DFT results

SevenNet-l3i5 (machine-learned potential) gives the neutral indium vacancy in monoclinic InKP (C2/m) (36-atom host supercell, chemical potentials taken from the elemental phases) a formation enthalpy of 1.73 eV.
r²SCAN+SOC gives a neutral In-on-Te antisite (site 1 of 3) in In8Te3Se2S3 (Cm) (48-atom cell, from the pure elements) (remark: doubtful: it includes the strain energy of another functional's geometry) a formation enthalpy of 0.35 eV.
SevenNet-0 (machine-learned potential) predicts that the neutral zinc vacancy in tetragonal ordered Mg$_{0.75}$Zn$_{0.25}$La (P4/mmm) (32-atom host supercell, chemical potentials taken from the elemental phases) has a formation enthalpy of 0.99 eV.
r²SCAN gives the neutral carbon vacancy in monoclinic TaHf$_{5}$C$_{6}$ (C2/m) (under C-rich conditions, 8j site with fractional coordinates 0.25, 0.34, 0.75) a formation enthalpy of 1.41 eV.
r²SCAN+rVV10 predicts that neutral yttrium on the nickel site (site 2 of 4) in monoclinic AgNi$_{8}$Y$_{3}$ (Cm) (36-atom host supercell, chemical potentials taken from the elemental phases) has a formation enthalpy of 2.69 eV.
PET-OMat-S (machine-learned potential) gives neutral arsenic on the phosphorus site (site 2 of 2) in monoclinic Ga$_{7}$P$_{2}$As$_{5}$ (Cm) (28-atom host supercell, chemical potentials taken from the elemental phases) a formation enthalpy of 0.16 eV.
GAM gives the neutral silicon vacancy (next to 5 Si, 4 Ti and 1 W) in orthorhombic WTi$_{3}$Si$_{8}$ (C222) (24-atom host supercell, chemical potentials taken from the elemental phases) a formation enthalpy of 4.92 eV.
AM05 gives neutral gallium on the indium site (site 2 of 5) in triclinic ordered In$_{0.625}$Ga$_{0.375}$As$_{0.5}$Sb$_{0.5}$ (P1) (32-atom host supercell, chemical potentials taken from the elemental phases) (remark: doubtful: it includes the strain energy of another functional's geometry) a formation enthalpy of -0.17 eV.
SOGGA11 gives a neutral Na vacancy (4-fold site) in Na2MgAlF7 (Imma) (44-atom cell, from the pure elements) (remark: doubtful: it includes the strain energy of another functional's geometry) a formation enthalpy of 5.84 eV.
r²SCAN gives the neutral nitrogen vacancy in triclinic AlMn$_{10}$Si$_{9}$N$_{20}$ (P1) (N-rich regime) a formation enthalpy of 2.22 eV.
r²SCAN predicts that a neutral Ba vacancy in BaYZn3GaO7 (P63mc) (Ba-rich) (remark: Another defect let the crystal relax to a form that is 5 meV per atom lower, so the crystal is unstable at 0 K, and these numbers are for the undistorted form) has a formation enthalpy of 8.03 eV.
r²SCAN gives the neutral zinc vacancy in orthorhombic Zn$_{3}$As$_{2}$O$_{6}$ (Pbam) (Wyckoff position 8i (0.07, 0.22, 0.28), Zn-rich limit) a formation enthalpy of 5.48 eV.
HSE06 predicts that a neutral Sb vacancy (site 2 of 6) in In4Al3AsSb6 (P1) (28-atom cell, from the pure elements) (remark: doubtful: it includes the strain energy of another functional's geometry) has a formation enthalpy of 3.18 eV.
r²SCAN gives a neutral native silver interstitial in tetragonal AgRhMg$_{5}$ (P4/mmm) (28-atom host supercell, chemical potentials taken from the elemental phases) a formation enthalpy of -0.71 eV.
r²SCAN predicts that a neutral La vacancy in LaNiBN (P4/nmm) (La-rich) has a formation enthalpy of 3.83 eV.
PET-OMAD-S (machine-learned potential) predicts that neutral hafnium on the molybdenum site in hexagonal MoHf$_{5}$N$_{6}$ (P$\bar{6}$m2) (48-atom host supercell, chemical potentials taken from the elemental phases) has a formation enthalpy of -3.89 eV.
HSE06 predicts that the neutral zinc vacancy in rhombohedral ZnAg$_{2}$Sr (R$\bar{3}$m) (32-atom host supercell, chemical potentials taken from the elemental phases) (remark: doubtful: it includes the strain energy of another functional's geometry) has a formation enthalpy of 1.03 eV.
optB88-vdW gives a neutral Ga interstitial in CuInGa4Se8 (P-42m) (28-atom cell, from the pure elements) (remark: doubtful: it includes the strain energy of another functional's geometry) a formation enthalpy of 2.36 eV.
r²SCAN gives the neutral zinc vacancy in tetragonal Zn$_{2}$Ir$_{2}$La (P4/mmm) (Zn-rich regime) a formation enthalpy of 1.97 eV.
LDA gives neutral hafnium on the titanium site (site 1 of 2) in tetragonal ordered Hf$_{0.25}$Ti$_{0.75}$Zn (P4/mmm) (32-atom host supercell, chemical potentials taken from the elemental phases) (remark: doubtful: it includes the strain energy of another functional's geometry) a formation enthalpy of -0.25 eV.
HSE06 gives the neutral boron interstitial in tetragonal Cu$_{2}$CoZr (I4/mmm) (36-atom host supercell, chemical potentials taken from the elemental phases) (remark: doubtful: it includes the strain energy of another functional's geometry) a formation enthalpy of 1.07 eV.
MACE-MPA-0 (machine-learned potential) predicts that neutral scandium on the titanium site in monoclinic TaTi$_{2}$Sc$_{3}$N$_{6}$ (C2/m) (36-atom host supercell, chemical potentials taken from the elemental phases) has a formation enthalpy of -0.49 eV.
r²SCAN gives the neutral copper vacancy in monoclinic WCuO$_{3}$F$_{2}$ (P2$_{1}$/m) (Cu-rich regime) a formation enthalpy of 5.15 eV.
r²SCAN gives a neutral native silver interstitial in monoclinic Zn$_{6}$Ag$_{6}$Sr (C2/m) (26-atom host supercell, chemical potentials taken from the elemental phases) a formation enthalpy of 1.86 eV.
PET-OMat-S (machine-learned potential) predicts that the neutral silicon vacancy (site 1 of 2) in rhombohedral Ti$_{2}$WSi$_{2}$C$_{5}$ (R3m) (40-atom host supercell, chemical potentials taken from the elemental phases) has a formation enthalpy of 5.81 eV.
HSE06 gives a neutral native tungsten interstitial in monoclinic Sn$_{3}$WS$_{5}$Se$_{3}$ (Cm) (24-atom host supercell, chemical potentials taken from the elemental phases) (remark: doubtful: it includes the strain energy of another functional's geometry) a formation enthalpy of -0.46 eV.
r²SCAN predicts that the neutral barium vacancy in cubic PdBaGe (P2$_{1}$3) (Ba-rich regime) has a formation enthalpy of 3.32 eV.
HSE06 predicts that a neutral native zinc interstitial in orthorhombic ordered ZnS$_{0.75}$Te$_{0.25}$ (Amm2) (32-atom host supercell, chemical potentials taken from the elemental phases) has a formation enthalpy of 2.58 eV.
r²SCAN predicts that the neutral carbon vacancy in orthorhombic Ti$_{3}$C$_{2}$N (Immm) (C-rich regime) has a formation enthalpy of 0.84 eV.
PET-OMat-S (machine-learned potential) gives neutral indium on the silver site (site 1 of 2) in orthorhombic InAg$_{2}$ (Pnma) (Ag-rich limit, 24-atom supercell) a formation enthalpy of 0.37 eV.
rVV10 predicts that the neutral sulfur vacancy (site 3 of 3) in orthorhombic ordered MoS$_{1.5}$Te$_{0.5}$ (Pmc2$_{1}$) (24-atom host supercell, chemical potentials taken from the elemental phases) has a formation enthalpy of 3.08 eV.
HSE06 gives the neutral magnesium vacancy (site 2 of 2) in rhombohedral MnTa$_{3}$Mg$_{4}$N$_{8}$ (R$\bar{3}$m) (32-atom host supercell, chemical potentials taken from the elemental phases) (remark: doubtful: it includes the strain energy of another functional's geometry) a formation enthalpy of 1.81 eV.